Computed values

Q: What does r²SCAN+SOC give for the Ta-Cd-Ag compound Ta6Cd3Ag (Amm2)?
A: The unit cell volume (Z = 2) is 373.0 Å³.

Q: What does r²SCAN+rVV10 give for Ti2NbTe2Se4 (C2/m)?
A: The unit cell volume is 441.2 Å³ and the number of formula units Z is 2.

Task: estimate the DFT-r2SCAN result for the Sr-Nd-Zn compound Sr2NdZn6 (Imma).
Answer: unit cell volume (Z = 4) 843.8 Å³

Task: estimate the DFT-r2SCAN result for GaPS2Se2 (P1).
Answer: unit cell volume 148.6 Å³ and number of formula units Z 1

Q: What does DFT-PBEsol give for Cd4SeSTe2 (P2/m)?
A: The unit cell volume is 191.5 Å³ and the number of formula units Z is 1.

Q: What does OFR2 give for CaPb2WO6 (C2/m)?
A: The unit cell volume (20 atoms) is 281.4 Å³.

Q: What does r²SCAN+rVV10 give for Li4BaBi2Te (lithium barium bismuth telluride) (P4/mmm)?
A: The unit cell volume is 212.0 Å³, the number of atoms in the cell is 8 and the volume per atom is 26.50 Å³.

Q: What does PET-OMat-S (machine-learned potential) give for Li2Na2KRb3Te4 (Fmm2)?
A: The unit cell volume (48 atoms) is 1695 Å³.

Task: estimate the DFT-HSE06 result for Th2Bi2O6Se (I4/mmm).
Answer: unit cell volume (22 atoms) 360.8 Å³

Q: What does rSCAN give for CdHgS2 (cadmium mercury sulfide) (P3m1)?
A: The unit cell volume is 103.0 Å³ and the number of atoms in the cell is 4.

Q: What does DFT (LDA) give for L12 Pd3Cr (Pm-3m) (remark: not the ground state)?
A: The unit cell volume is 54.49 Å³ and the number of atoms in the cell is 4.

Task: estimate the GFN1-xTB (tight binding) result for WPd8 (I4/mmm).
Answer: unit cell volume 283.3 Å³ and number of formula units Z 2